HSE06 run on Si₉C [R3m] finished: volume = 18 Å³/atom
r²SCAN+rVV10 run on Hg₃Se₂S [Cmc2₁] (remark: may be too low, without LO-TO splitting) finished: highest phonon frequency = 266 cm-1
HSE06 run on Co₂Ge [Fm-3m] finished: density of states within about 0.4 eV of the Fermi level = 0.626 states/eV per atom
r²SCAN+U+rVV10 run on MoSe₂Cl₁₂ [Fdd2] finished: energy of formation = -0.7 eV/atom
PBEsol run on scheelite-type ScVO₄, +0.75% equibiaxial strain in (001) finished: lowest optical phonon at the zone centre (negative if imaginary) = 175.1 cm⁻¹, mean electronic relative permittivity = 6.143, long-wavelength refractive index (mean over directions) = 2.478, birefringence (extraordinary less ordinary index) = -0.172
HSE06+BSE run on SrCO₃ [R32] finished: binding energy of the lowest direct exciton = 2.733 eV, energy of the lowest bright exciton = 5.503 eV, refractive index at 589 nm with excitons = 1.706; vs lab value: SrCO3 (Pnma): refractive index 1.61 (at 589 nm)
r²SCAN+rVV10 run on CaAgTaS4 [Cmcm], at 300 K finished: frequency below which heat is carried in 100 nm grains (50%) = 43 cm-1, frequency below which heat is carried in 100 nm grains (90%) = 168 cm-1
SevenNet-l3i5 (machine-learned potential) run on SnFe₃Ge₂ [P6/mmm], ε = -1.5% along [11-20], all other strain components zero finished: energy relative to the unstrained cell = 2.007 meV/atom, uniaxial stress, positive in tension = -2.905 GPa